Calculated properties

Compound & Symmetry & Functional & Unit cell volume [Å³] & Number of formula units Z \\
\hline
SiSn & Pm-3m & MACE-MPA-0 (machine-learned potential) & 42.79 & 1 \\